1. monoclinic BaI₂·2H₂O [C2/c]: r2SCAN meta-GGA maximum polar LO phonon wavenumber 3584 1/cm
2. tetragonal ordered Mg₀.₅Cd₀.₅S [P4̄m2]: DFT-LDA volume 22.9 A^3/atom